Simulation summary

| Crystal | Space group | Case | Method | Remark | Result |
|---|---|---|---|---|---|
| orthorhombic Na3PuO6H2 | Fdd2 | - | DFT-r2SCAN | - | effective density of valence states at 300 K 2.1e+21 per cm³; distance to the next valence band of its spin 0.00 eV; distance to the valence top of the other spin 0.03 eV |
| hexagonal Ta3AsS3 | P6_3/m | - | DFT-r2SCAN | - | field gradient Vzz (Ta) 3.68 ×10²¹ V/m²; field gradient's asymmetry (Ta) 0.44; quadrupole coupling size (Ta) 282 MHz; highest NQR line (Ta) 59.2 MHz; field gradient Vzz (As) -0.12 ×10²¹ V/m²; field gradient's asymmetry (As) 0.00 |
| monoclinic Zr10C9 | C2/c | - | DFT-r2SCAN | - | volume 13.8 Å³/atom |
| orthorhombic Zn2Fe5B2 | Cmce | - | DFT-r2SCAN | - | states at the Fermi level per eV per atom of its element (Fe 3d) 0.63; states at the Fermi level per eV per atom of its element (Zn 3d) 0.015; states at the Fermi level per eV per atom of its element (B 2p) 0.14 |
| monoclinic Ga2IrMg8 | C2/m | - | DFT-r2SCAN | - | elastic constant (C46) -5.4 GPa |
| trigonal Rh2Y3 | P-3m1 | - | DFT-r2SCAN | - | volume 23.6 Å³/atom |
| trigonal Cu3Te2 | P-3m1 | - | DFT-r2SCAN | - | calculated band gap 0.00 eV |
| orthorhombic Cd4OS3 | Pmn2_1 | p-type carriers | r²SCAN+SOC | The undoped crystal's own electrons and holes change the coefficient by 10 μV/K or more up to 10¹⁸ per cm³ at 900 K, and the second set's often at heavier doping and lower temperature too. Those values hang on the gap, and on giving electrons and holes the same relaxation time. r2SCAN usually makes a gap too narrow. HSE06 gives these bands a gap of 1.77 eV | highest power factor over relaxation time (300 K) 11 ×10¹⁰ W/(m K² s); highest power factor over relaxation time (600 K) 29 ×10¹⁰ W/(m K² s); highest power factor over relaxation time (900 K) 43 ×10¹⁰ W/(m K² s) |
| rhombohedral RhTl3O6 | R-3 | - | DFT-r2SCAN | - | elastic constant (C11) 201 GPa; elastic constant (C12) 92.2 GPa; elastic constant (C13) 104 GPa; elastic constant (C33) 175 GPa; elastic constant (C44) 42.3 GPa; elastic constant (C14) -2.5 GPa |
| RaSbO2Cl | Cmcm | - | DFT-r2SCAN | - | electrons per atom (filled shells, Cl 3p) 5.8; band centre from the valence band top (filled shells, Cl 3p) -2.64 eV |
| Cd3Mg2SeTe4 | R3m | - | DFT-PBEsol | without LO-TO splitting | top optical phonon 276 cm-1 |
| CaIr2P2 | P3221 | - | r²SCAN+SOC | The undoped crystal's own electrons and holes change the coefficient by 10 μV/K or more up to 10¹⁸ per cm³ at 300 K, up to 10²⁰ at 600 K and up to 10²⁰ at 900 K, and the second set's often at heavier doping and lower temperature too. Those values, of which some even have their sign reversed, hang on the gap, and on giving electrons and holes the same relaxation time. r2SCAN usually makes a gap too narrow. HSE06 gives these bands a gap of 0.57 eV | undoped Seebeck coefficient with scattering by density of states (300 K) -50 μV/K; undoped Seebeck coefficient with scattering by density of states (600 K) -63 μV/K; undoped Seebeck coefficient with scattering by density of states (900 K) -69 μV/K |
| Ba2Ag3AuBi4 | P-4m2 | - | r²SCAN+rVV10 | - | nearest neighbours (Ag–Bi) 2.78 Å; nearest neighbours (Au–Bi) 2.90 Å; nearest neighbours (Ba–Ag) 3.70 Å |
| Cr4ZrSe8 | P-3m1 | +2.25% biaxial strain in the (0001) plane | SevenNet-0 (machine-learned potential) | - | volume 22.0 Å³/atom |
| triclinic Zr3Am4O12 | P-1 | - | DFT-r2SCAN | - | electron density of states mass 6.8 m_e; effective density of conduction states at 300 K 4.5e+20 per cm³; distance to the next conduction band of its spin 0.04 eV; hole mass 24 m_e; hole density of states mass 16 m_e; effective density of valence states at 300 K 1.7e+21 per cm³ |
| hexagonal Laves phase Be2Re | - | (10-10) surface | DFT-r2SCAN | - | surface energy 3.17 J/m2 |